With DFT (LDA), we obtain for tetradymite-type Sb2SeTe2 (R-3m, rhombohedral) a unit-cell volume (hexagonal axes) of 431.7 Å³ and a number of atoms in the cell of 15.

Calculations on Ba2NiF6 (I4/mmm) with DFT-PBEsol yield a unit-cell volume of 264.3 Å³, a number of atoms in the cell of 18 and a volume per atom of 14.68 Å³.

Calculations on AlBN2 (P-3m1) with DFT (LDA) yield a unit-cell volume (8 atoms) of 90.97 Å³.

With DFT-PBE, we obtain for BaCaRu2O6 (P4/mmm, tetragonal) a unit-cell volume of 126.3 Å³ and a number of formula units Z of 1.